Computed values

Sr4Cu3Au (Pmm2) / r2SCAN meta-GGA / Cu 3d electron count per atom (filled states) 9.9 / normalized first moment of the occupied Cu 3d projected density of states about EF -2.86 eV / Au 5d electron count per atom (filled states) 9.8 / normalized first moment of the occupied Au 5d projected density of states about EF -4.93 eV
Ti(PO4)F (C2/c) / r2SCAN meta-GGA / Ti 3d electron count per atom (filled states) 1.9 / VBM-referenced center of mass of the occupied Ti 3d partial DOS -4.02 eV / P 3p electron count per atom (filled states) 1.0 / VBM-referenced center of mass of the occupied P 3p partial DOS -5.03 eV / O 2p electron count per atom (filled states) 4.9 / VBM-referenced center of mass of the occupied O 2p partial DOS -2.71 eV
C6H38B2MgN18 (R-3) / r²SCAN+rVV10 / B 2p electron count per atom (filled states) 2.9 / VBM-referenced center of mass of the occupied B 2p partial DOS -1.37 eV / C 2p electron count per atom (filled states) 1.8 / VBM-referenced center of mass of the occupied C 2p partial DOS -5.87 eV / N 2p electron count per atom (filled states) 4.2 / VBM-referenced center of mass of the occupied N 2p partial DOS -4.37 eV
MgHfRhIn (P4mm) / r2SCAN meta-GGA / In 5p electron count per atom (filled states) 2.6 / normalized first moment of the occupied In 5p projected density of states about EF -3.14 eV
Ba5Bi3F (I4/mcm) / r²SCAN+rVV10 / F 2p electron count per atom (filled states) 5.7 / VBM-referenced center of mass of the occupied F 2p partial DOS -6.83 eV
C16H15NO8 (P-1) / r²SCAN+rVV10 / C 2p electron count per atom (filled states) 2.5 / VBM-referenced center of mass of the occupied C 2p partial DOS -5.25 eV / H 1s electron count per atom (filled states) 0.6 / VBM-referenced center of mass of the occupied H 1s partial DOS -6.19 eV / O 2p electron count per atom (filled states) 4.6 / VBM-referenced center of mass of the occupied O 2p partial DOS -4.37 eV
MoSbOF9 (P2_1/c) / r²SCAN+rVV10 / Mo 4d electron count per atom (filled states) 3.1 / VBM-referenced center of mass of the occupied Mo 4d partial DOS -3.70 eV / Sb 5s electron count per atom (filled states) 0.6 / VBM-referenced center of mass of the occupied Sb 5s partial DOS -7.02 eV / Sb 5p electron count per atom (filled states) 0.8 / VBM-referenced center of mass of the occupied Sb 5p partial DOS -3.61 eV
CeNi2Ge2 (I4/mmm) / r2SCAN meta-GGA / Ce 5d electron count per atom (filled states) 2.4 / normalized first moment of the occupied Ce 5d projected density of states about EF -2.70 eV / Ce 4f electron count per atom (filled states) 1.1 / normalized first moment of the occupied Ce 4f projected density of states about EF -0.52 eV / Ni 3d electron count per atom (filled states) 8.9 / normalized first moment of the occupied Ni 3d projected density of states about EF -1.96 eV
YScCr2O6 (R3) / r²SCAN+U / O 2p electron count per atom (filled states) 5.0 / VBM-referenced center of mass of the occupied O 2p partial DOS -3.24 eV
Sr2IrPd3Sn4 (P-4m2) / r2SCAN meta-GGA / Sn 5p electron count per atom (filled states) 2.9 / normalized first moment of the occupied Sn 5p projected density of states about EF -2.98 eV
Cs2VTe3 (Cmcm) / r²SCAN+rVV10 / Te 5p electron count per atom (filled states) 4.8 / VBM-referenced center of mass of the occupied Te 5p partial DOS -1.99 eV
DyCd3 (Cmcm) / r2SCAN meta-GGA / Dy 5d electron count per atom (filled states) 2.9 / normalized first moment of the occupied Dy 5d projected density of states about EF -1.66 eV / Cd 4d electron count per atom (filled states) 10 / normalized first moment of the occupied Cd 4d projected density of states about EF -9.10 eV
VCr3As4 (P2/m) / r2SCAN meta-GGA / As 4p electron count per atom (filled states) 3.8 / normalized first moment of the occupied As 4p projected density of states about EF -3.50 eV
Ca2Zn3GaGe4 (P-4m2) / r2SCAN meta-GGA / Zn 3d electron count per atom (filled states) 9.9 / normalized first moment of the occupied Zn 3d projected density of states about EF -8.02 eV / Ga 4s electron count per atom (filled states) 1.2 / normalized first moment of the occupied Ga 4s projected density of states about EF -7.09 eV / Ga 4p electron count per atom (filled states) 2.2 / normalized first moment of the occupied Ga 4p projected density of states about EF -4.98 eV
Ag4Zn3In (Immm) / r2SCAN meta-GGA / Ag 4d electron count per atom (filled states) 9.9 / normalized first moment of the occupied Ag 4d projected density of states about EF -5.30 eV / Zn 3d electron count per atom (filled states) 10 / normalized first moment of the occupied Zn 3d projected density of states about EF -7.89 eV / In 5s electron count per atom (filled states) 1.4 / normalized first moment of the occupied In 5s projected density of states about EF -5.99 eV
Ag2BiAsTe4 (P2/m) / r²SCAN+rVV10 / Te 5p electron count per atom (filled states) 4.4 / normalized first moment of the occupied Te 5p projected density of states about EF -2.90 eV